Calculated properties

Calculations on SrCaCuGa (Amm2) with rMS-RPBEl (remark: doubtful: it includes the strain energy of another functional's geometry) yield a ΔEf of -0.2 eV/atom.
Calculations on Cl(O) (site 1 of 2) in LiBC2O4F2 (Cmcm) (substitution level 1/16) with WC (remark: doubtful) yield a calculated largest gap near EF of 3.129 eV.
Calculations on LiPbPuBr6 (P-31c) with r2SCAN+rVV10 yield a Pu magnetic moment of 4.80 Bohr magnetons.
With r2SCAN+U, we obtain for Cs4RbPu3O12 (I4/mmm) a Js of 0.095 T.
Calculations on a V(P)-S(P) pair in ZB InP with HSE06 (remark: the host may rearrange around S_P–v_P(0)) yield an E_bind (n-type limit, EF = Ec, positive if bound) of 0.41 eV and an E_bind (neutral pair from neutral constituents, positive if bound) of 0.81 eV.
With rVV10, we obtain for C5H4N2O3S2 (P-1) (-3.6% equibiaxial strain in (001), other strain components zero) a strain energy of 8.114 meV atom⁻¹ and an average in-plane stress (tensile positive) of -3.745 GPa.
With r²SCAN, we obtain for Ba12Cu6Al (Im-3) a stiffness matrix element C11 of 28.2 GPa, a stiffness matrix element C12 of 6.6 GPa and a stiffness matrix element C44 of 8.3 GPa.
With HSE06, we obtain for a N(Si)-Ga(Si) pair in diamond cubic Si (Fd-3m) a defect magnetic moment μ in the q = 0 state of 0 Bohr magnetons.